First-principles data

Ca2SnO2S2 (C2/m), at 300 K
functional: r²SCAN
frequency ω at which the normalized cumulative κL reaches 50%: 61 cm⁻¹
frequency ω at which the normalized cumulative κL reaches 90%: 223 cm⁻¹

Ca6Co(CN2)2N3 (P21212), temperature: 600 K
functional: r²SCAN
frequency ω at which the normalized cumulative κL reaches 50%: 77 cm⁻¹
frequency ω at which the normalized cumulative κL reaches 90%: 212 cm⁻¹

δ-AlO(OH) (Pmn21), temperature: 600 K
functional: r²SCAN
frequency ω at which the normalized cumulative κL reaches 50%: 220 cm⁻¹
frequency ω at which the normalized cumulative κL reaches 90%: 463 cm⁻¹

beta-MgSO4, temperature: 600 K
functional: r²SCAN
frequency ω at which the normalized cumulative κL reaches 50%: 67 cm⁻¹
frequency ω at which the normalized cumulative κL reaches 90%: 210 cm⁻¹

NaBiCu2F8 (I422), temperature: 300 K
functional: r²SCAN
frequency ω at which the normalized cumulative κL reaches 50%: 44 cm⁻¹
frequency ω at which the normalized cumulative κL reaches 90%: 195 cm⁻¹

PbSb2O6-type CaSb2O6 (P-31m), temperature: 600 K
functional: r²SCAN
frequency ω at which the normalized cumulative κL reaches 50%: 87 cm⁻¹
frequency ω at which the normalized cumulative κL reaches 90%: 264 cm⁻¹

hexagonal NiSe, temperature: 600 K
functional: r²SCAN
frequency ω at which the normalized cumulative κL reaches 50%: 95 cm⁻¹
frequency ω at which the normalized cumulative κL reaches 90%: 160 cm⁻¹

CoAuS2 (P63/mmc), at 600 K
functional: r²SCAN
frequency ω at which the normalized cumulative κL reaches 50%: 103 cm⁻¹
frequency ω at which the normalized cumulative κL reaches 90%: 233 cm⁻¹

wolframite-type ZnMoO4, temperature: 300 K
functional: r²SCAN
frequency ω at which the normalized cumulative κL reaches 50%: 83 cm⁻¹
frequency ω at which the normalized cumulative κL reaches 90%: 342 cm⁻¹

CuGaCr4Se8 (F-43m), at 600 K
functional: r²SCAN
frequency ω at which the normalized cumulative κL reaches 50%: 48 cm⁻¹
frequency ω at which the normalized cumulative κL reaches 90%: 106 cm⁻¹

Bi12VO20 (I23), at 300 K
functional: r2SCAN+U
frequency ω at which the normalized cumulative κL reaches 50%: 27 cm⁻¹
frequency ω at which the normalized cumulative κL reaches 90%: 187 cm⁻¹

Zr2SeS3 (C2/m), temperature: 300 K
functional: r2SCAN+rVV10
frequency ω at which the normalized cumulative κL reaches 50%: 40 cm⁻¹
frequency ω at which the normalized cumulative κL reaches 90%: 115 cm⁻¹

SrMn2Sb2 (P-3m1), temperature: 300 K
functional: r2SCAN+rVV10
frequency ω at which the normalized cumulative κL reaches 50%: 50 cm⁻¹
frequency ω at which the normalized cumulative κL reaches 90%: 96 cm⁻¹

BaGa4O7 (Pmn21), temperature: 600 K
functional: r²SCAN
frequency ω at which the normalized cumulative κL reaches 50%: 60 cm⁻¹
frequency ω at which the normalized cumulative κL reaches 90%: 360 cm⁻¹

NaBaZrF7 (Pnma), temperature: 300 K
functional: r²SCAN
frequency ω at which the normalized cumulative κL reaches 50%: 52 cm⁻¹
frequency ω at which the normalized cumulative κL reaches 90%: 334 cm⁻¹

Ti4CN3 (Pm-3m), temperature: 600 K
functional: r²SCAN
frequency ω at which the normalized cumulative κL reaches 50%: 153 cm⁻¹
frequency ω at which the normalized cumulative κL reaches 90%: 240 cm⁻¹